Au2CrO2 in P-3m1 was studied in MACE-MPA-0 (machine-learned potential), where its cell volume V equals 68.70 Å³ and its number of formula units Z equals 1.
BaFe₂P₂O₈ in R3̄, #148 was studied in CHGNet 0.3.0 (machine-learned potential), where its unit-cell volume (hexagonal axes, Z = 3) equals 506.1 Å³ and its volume per atom equals 12.98 Å³.
Within r2SCAN+SOC, CdTlF₆ in R3̄, #148 is found to have a cell volume (hexagonal axes, Z = 3) of 400.2 Å³.
Within r2SCAN, LiV2Cl6 in P-31c is found to have a volume of the conventional unit cell (Z = 2) of 357.7 Å³ and a volume per atom of 19.87 Å³.
CaSiN₂ in Cmce, #64 was studied in r2SCAN, where its volume of the unit cell (32 atoms) equals 401.4 Å³.
Mg₁₀In₆Ga in P3̄1m, #162 was studied in r2SCAN, where its unit cell volume (Z = 1) equals 388.8 Å³.
Within PBEsol, Pt₅Ga in P6̄2m, #189 is found to have a cell volume of 89.58 Å³, a number of formula units Z of 1 and a volume per atom of 14.93 Å³.
Within HSE06, MgTaN2 in I41/amd is found to have a cell volume of 161.3 Å³, a number of atoms in the cell of 16 and a volume per atom of 10.08 Å³.
ordered HfSi₀.₅Ge₀.₅ in Pmn2₁, #31 was studied in PET-MAD-S 1.6 (machine-learned potential), where its cell volume equals 139.8 Å³ and its number of atoms in the cell equals 8.
Within r2SCAN, RhAsSe in P2₁3, #198 is found to have a unit cell volume of 212.6 Å³ and a number of formula units Z of 4.
ZnGeSbP in Pna2₁, #33 was studied in r2SCAN+rVV10, where its unit cell volume (16 atoms) equals 377.3 Å³.
Within r2SCAN, MnZr3N5 in P63/mmc is found to have a unit cell volume of 215.6 Å³ and a number of formula units Z of 2.